Computed values

* tetragonal K2Li3MnO4 [I4_1/acd, no. 142]: r²SCANh cell volume V 1066 Å³, number of formula units Z 8, volume per atom 13.33 Å³
* orthorhombic RbCu2FeO3 [Pnma, no. 62]: PBE+U unit cell volume (Z = 4) 485.0 Å³